{"formula": "zirconium orthogermanate (ZrGeO4)", "sg": "P-4m2, tetragonal", "xc": "rigid-ion Morse (force field)", "unit cell volume (Z = 1) [Å³]": 65.31}
{"formula": "ordered Sn0.25Ge0.25Si0.5O2", "sg": "Amm2, orthorhombic", "xc": "SevenNet-0 (machine-learned potential)", "unit cell volume (48 atoms) [Å³]": 462.0, "volume per atom [Å³]": 9.625}